DFT (r2SCAN) gives Ra2GdAg5S6 (C2/m, no. 12) a me* along b of 0.47 m_e, a me* at 2° from the (100) plane normal of 0.65 m_e and an electron effective mass along a direction 2° from [001] of 1.1 m_e.
r²SCAN+rVV10 gives CsPuSnTe3 (P21/m) a Pu atomic magnetic moment μ(Pu) of 4.96 μ_B.
DFT (r2SCAN) gives SrCaAuGa (Amm2, no. 38) a mean atomic volume of 28.1 Å³ per atom.
DFT (r2SCAN) gives La5Co2 (C2/c, no. 15) an average Bader charge of La of 0.67 e and an average Bader charge of Co of -1.68 e.
hybrid DFT (HSE06) predicts that InCr(BF4)F2 (P1, no. 1) has a computed energy band gap of 3.66 eV.
r²SCAN+rVV10 gives C16H14CuIN2S3 (P-1, no. 2) an elastic stiffness constant C11 of 20.4 GPa, an elastic stiffness constant C12 of 12.7 GPa, an elastic stiffness constant C13 of 10.0 GPa, an elastic stiffness constant C22 of 25.8 GPa, an elastic stiffness constant C23 of 9.1 GPa and an elastic stiffness constant C33 of 15.6 GPa.
r²SCAN+U shifted to the HSE06 gap predicts that BaFeO4 (Pnma, no. 62) has a n(0) of 2.12, an electronic contribution to the dielectric constant of 4.48, a 589 nm refractive index of 2.23, a long-wavelength birefringence of 0.076, a birefringence value (Δn) at λ = 589 nm of 0.084 and a reciprocal dispersive power of 12.
DFT (r2SCAN) gives MnIn2Zr2S6(10-1) (C2/m, no. 12) (3 S termination above MnIn2Zr2) a computed surface electronic gap of 0.63 eV.
DFT (r2SCAN) predicts that RhPdGe (Pnma, no. 62) has an average Bader charge of Rh of -0.35 e, an average Bader charge of Pd of -0.14 e and an average Bader charge of Ge of 0.49 e.
DFT (r2SCAN) predicts that Be2GaGeSiN5 (Cmc21, no. 36) has a bulk modulus K of 215 GPa.
DFT (r2SCAN) predicts that Rb3KZn2F9 (P-3m1, no. 164) has a computed energy gap for the semiconducting spin direction of 6.19 eV.
PBEsol+DMFT predicts that CaIrFeGe2 (I-4m2, no. 119) has a computed energy band gap of 0.00 eV.
r²SCAN+rVV10 shifted to the HSE06 gap gives Cs5AgSb2 (R-3m, no. 166) a computed E_onset − Eg of 0.40 eV, a direct optical absorption onset E_onset at 10 μm⁻¹ of 2.17 eV, a direct-transition absorption coefficient α(589 nm) of 8.3 per μm and an ideal PCE at 0.5 μm absorber thickness (direct transitions only) of 18.3 %.
r²SCAN+rVV10 gives C16H16Se2 (P21/c, no. 14) an energy separation between the two highest valence bands of 0.00 eV.
hybrid DFT (HSE06) gives the (100) surface of SiN2 (Pa-3) (ending in N over Si, from the bulk band edges) a valence band maximum below the vacuum level of 7.36 eV.
MEAM (force field) gives Si3C (P-3m1, no. 164) (+2% uniaxial strain along [11-20]) a strain energy Es of 3.475 meV/atom and a uniaxial stress (tension positive) of 3.713 GPa.
r²SCAN+U gives CaCoF5 (C2/m, no. 12) a maximum local spin magnetic moment μ_spin within a sphere of 3.11 μ_B.
r²SCAN+U predicts that Cd2MnNpO6 (R-3, no. 148) has an E above hull of 29 meV/atom, a mass per unit volume of 7.78 g/cm³ and a formation energy per atom including spin-orbit coupling of -2.253 eV atom⁻¹.
DFT (r2SCAN) gives La2Ag2Sn3 (Cmcm) an imaginary part of the dielectric constant due to interband transitions at 3 eV of 15 and an imaginary part of the dielectric constant due to interband transitions at 5 eV of 6.8.
DFT (r2SCAN) predicts that Rh2NiGa (P4/mmm) has a ρλ along the worst axis of 14.6 ×10⁻¹⁶ Ω m² and a spin polarization of the current of 5 %.
rev-vdW-DF2 predicts that alpha-GeSe (Pnma, no. 62) (+0.75% uniaxial strain along [010]) has a harmonic mean of the directional hole effective masses of 0.339 m_e, a strain energy Es of 0.194 meV/atom and a uniaxial stress (tension positive) of 0.359 GPa.
DFT (r2SCAN) predicts that SrMnCoP2 (I-4m2, no. 119) has a mean atomic volume of 17.7 Å³ per atom.
DFT (r2SCAN) predicts that RhInSn3 (C2/m, no. 12) has an elastic stiffness constant C46 of 0.7 GPa.
DFT (r2SCAN) predicts that Mo3NiB3 (Cmcm, no. 63) has a Fermi-level DOS projected onto Mo 4d orbitals (per eV per Mo atom) of 0.55, a Fermi-level DOS projected onto Ni 3d orbitals (per eV per Ni atom) of 0.45 and a Fermi-level DOS projected onto B 2p orbitals (per eV per B atom) of 0.085.